Simulation summary

rhombohedral CaY4ReIr2AlH24 (R3m), gap: G0W0, wavelength: 193, period: 100, width: 30, height: 150 by Meep, on r²SCAN with the gap of G₀W₀@r²SCAN -> extinction ratio of the wire grid at 193 nm 38.1 dB, WGP transmittance at 193 nm 16 %